{"formula": "BiRuO4", "sg": "Pna21", "xc": "r2SCAN+rVV10", "total spin moment [μB/formula unit]": 0.00}
{"formula": "FeNi3B4", "sg": "Pm", "xc": "PBEsol", "remark": "another spin order may be lower", "total spin moment [μB per formula unit]": 0.53}
{"formula": "Hf(AsO4)Cl", "sg": "P21/m", "xc": "r2SCAN", "magnetic moment [μB per formula unit]": 0.00}
{"formula": "Zr4MoCu3", "sg": "P4/mmm", "xc": "r2SCAN", "total magnetic moment [μB/formula unit]": 0.00}